{"compound": "Hg2Mo2O7", "space_group": "P2/c, No. 13", "method": "r²SCAN", "nearest neighbours (Mo–O) [Å]": 1.71, "nearest neighbours (Hg–O) [Å]": 2.11}
{"compound": "Sc3Mg2Pt3", "space_group": "P63/mcm", "method": "r²SCAN", "nearest neighbours (Sc–Pt) [Å]": 2.72, "nearest neighbours (Mg–Mg) [Å]": 2.73}
{"compound": "Ca2Pd5As2", "space_group": "P4/mmm", "method": "r²SCAN", "nearest neighbours (Pd–As) [Å]": 2.45, "nearest neighbours (Ca–Pd) [Å]": 2.92, "nearest neighbours (Pd–Pd) [Å]": 2.92}
{"compound": "TlAg2SrF8", "space_group": "P2/m", "method": "r²SCAN", "nearest neighbours (Ag–F) [Å]": 2.19, "nearest neighbours (Tl–F) [Å]": 2.19, "nearest neighbours (Sr–F) [Å]": 2.47}
{"compound": "Zr5Si2As2", "space_group": "Cmce, No. 64", "method": "r²SCAN", "nearest neighbours (Si–Si) [Å]": 2.50, "nearest neighbours (Zr–As) [Å]": 2.77, "nearest neighbours (Zr–Si) [Å]": 2.77}
{"compound": "ScNpS3", "space_group": "Cmcm", "method": "r²SCAN", "nearest neighbours (Sc–S) [Å]": 2.51, "nearest neighbours (Np–S) [Å]": 2.78}
{"compound": "Ba3Mg4Ga4", "space_group": "Immm, No. 71", "method": "r²SCAN", "nearest neighbours (Ga–Ga) [Å]": 2.53, "nearest neighbours (Mg–Ga) [Å]": 2.97, "nearest neighbours (Ba–Mg) [Å]": 3.48, "nearest neighbours (Ba–Ga) [Å]": 3.49}
{"compound": "Ti6Co2Pt", "space_group": "Immm, No. 71", "method": "r²SCAN", "nearest neighbours (Ti–Co) [Å]": 2.31, "nearest neighbours (Ti–Pt) [Å]": 2.60}
{"compound": "Na2LiPaSe4", "space_group": "P2/m, No. 10", "method": "r2SCAN+rVV10", "nearest neighbours (Pa–Se) [Å]": 2.68, "nearest neighbours (Li–Se) [Å]": 2.74, "nearest neighbours (Na–Se) [Å]": 2.93}
{"compound": "FrAgO", "space_group": "I4/mmm, No. 139", "method": "r2SCAN+rVV10", "nearest neighbours (Ag–O) [Å]": 2.05, "nearest neighbours (Fr–O) [Å]": 3.01}
{"compound": "Sc3GaB4", "space_group": "Pmmm, No. 47", "method": "r²SCAN", "nearest neighbours (B–B) [Å]": 1.78, "nearest neighbours (Sc–B) [Å]": 2.50, "nearest neighbours (Ga–B) [Å]": 2.54}
{"compound": "Sr3GeS4", "space_group": "Pmn2_1, No. 31", "method": "r2SCAN+rVV10", "nearest neighbours (Ge–S) [Å]": 2.39, "nearest neighbours (Sr–S) [Å]": 2.97}
{"compound": "Ag3Al4", "space_group": "R3m, No. 160", "method": "r²SCAN", "nearest neighbours (Ag–Al) [Å]": 2.76, "nearest neighbours (Al–Al) [Å]": 2.78}
{"compound": "Hf2Mn3Ni", "space_group": "R-3m", "method": "r²SCAN", "nearest neighbours (Mn–Ni) [Å]": 2.50, "nearest neighbours (Hf–Mn) [Å]": 2.92}
{"compound": "CeScBr5", "space_group": "P21/m", "method": "r2SCAN+rVV10", "nearest neighbours (Sc–Br) [Å]": 2.77, "nearest neighbours (Ce–Br) [Å]": 3.00}
{"compound": "C7H15B10CoS2", "space_group": "P-1", "method": "r2SCAN+rVV10", "nearest neighbours (C–H) [Å]": 1.08, "nearest neighbours (B–H) [Å]": 1.18, "nearest neighbours (C–C) [Å]": 1.43, "nearest neighbours (C–S) [Å]": 1.78, "nearest neighbours (Co–C) [Å]": 2.02, "nearest neighbours (Co–S) [Å]": 2.16}
{"compound": "YPt2Sn", "space_group": "P6_3/mmc, No. 194", "method": "r²SCAN", "nearest neighbours (Pt–Sn) [Å]": 2.73, "nearest neighbours (Y–Pt) [Å]": 3.00}
{"compound": "PtHI", "space_group": "Ama2, No. 40", "method": "r2SCAN+rVV10", "nearest neighbours (Pt–H) [Å]": 1.70, "nearest neighbours (Pt–I) [Å]": 2.63}
{"compound": "C6H3FeN2O5", "space_group": "C2/c", "method": "r2SCAN+rVV10", "nearest neighbours (N–H) [Å]": 1.02, "nearest neighbours (C–H) [Å]": 1.10, "nearest neighbours (C–O) [Å]": 1.25, "nearest neighbours (C–N) [Å]": 1.33, "nearest neighbours (Fe–O) [Å]": 1.90}
{"compound": "HfFeIrAl", "space_group": "F-43m, No. 216", "method": "r²SCAN", "nearest neighbours (Fe–Al) [Å]": 2.66, "nearest neighbours (Hf–Fe) [Å]": 2.66, "nearest neighbours (Hf–Ir) [Å]": 2.66}
{"compound": "Rb5Cl2F3", "space_group": "C2/m, No. 12", "method": "r2SCAN+rVV10", "nearest neighbours (Rb–F) [Å]": 2.68, "nearest neighbours (Rb–Cl) [Å]": 3.26}
{"compound": "CsRb2MoCl8", "space_group": "P2/m, No. 10", "method": "r2SCAN+U+rVV10", "nearest neighbours (Mo–Cl) [Å]": 2.38, "nearest neighbours (Cl–Cl) [Å]": 2.72, "nearest neighbours (Rb–Cl) [Å]": 3.15, "nearest neighbours (Cs–Cl) [Å]": 3.68}
{"compound": "Ni3Ge2", "space_group": "Cmcm, No. 63", "method": "r²SCAN", "nearest neighbours (Ni–Ge) [Å]": 2.35}
{"compound": "MoZn2", "space_group": "Fd-3m, No. 227", "method": "r²SCAN", "nearest neighbours (Zn–Zn) [Å]": 2.44, "nearest neighbours (Mo–Zn) [Å]": 2.86}
{"compound": "CeCu2Ge2", "space_group": "I4/mmm, No. 139", "method": "r²SCAN", "nearest neighbours (Cu–Ge) [Å]": 2.45, "nearest neighbours (Ce–Ge) [Å]": 3.19}
{"compound": "V2CoSi", "space_group": "Ama2, No. 40", "method": "r²SCAN", "nearest neighbours (V–V) [Å]": 2.24, "nearest neighbours (V–Co) [Å]": 2.28, "nearest neighbours (Co–Si) [Å]": 2.48}
{"compound": "RbPbCu2F8", "space_group": "I-4, No. 82", "method": "r²SCAN", "nearest neighbours (Cu–F) [Å]": 1.78, "nearest neighbours (Pb–F) [Å]": 2.44, "nearest neighbours (Rb–F) [Å]": 2.88}
{"compound": "Co3PdGa4", "space_group": "Pmmm, No. 47", "method": "r²SCAN", "nearest neighbours (Co–Ga) [Å]": 2.43, "nearest neighbours (Pd–Ga) [Å]": 2.54}
{"compound": "Ca4AsI5", "space_group": "C2/m, No. 12", "method": "r2SCAN+rVV10", "nearest neighbours (Ca–As) [Å]": 2.90, "nearest neighbours (Ca–I) [Å]": 3.10}
{"compound": "Rb2WBr2F4", "space_group": "I4/mmm, No. 139", "method": "r2SCAN+U+rVV10", "nearest neighbours (W–F) [Å]": 1.95, "nearest neighbours (W–Br) [Å]": 2.58, "nearest neighbours (Rb–F) [Å]": 3.30}
{"compound": "Mg3Ir4Al7", "space_group": "C2/m, No. 12", "method": "r²SCAN", "nearest neighbours (Ir–Al) [Å]": 2.43, "nearest neighbours (Mg–Ir) [Å]": 2.58}
{"compound": "La2Ir3AuSn4", "space_group": "P-4m2, No. 115", "method": "r²SCAN", "nearest neighbours (Ir–Sn) [Å]": 2.57, "nearest neighbours (Au–Sn) [Å]": 2.70, "nearest neighbours (La–Ir) [Å]": 3.48}